Calculated properties

At the DFT-PBEsol level, SrSeO4 (I41/a) (-1.5% biaxial strain in the (001) plane) shows a lowest zone-center optical phonon frequency (negative if imaginary) of 100.3 cm-1, a one-third of the trace of the high-frequency dielectric tensor of 3.227, a static refractive index n(0) averaged over directions of 1.796 and an optical anisotropy Δn (ne − no) of -0.014.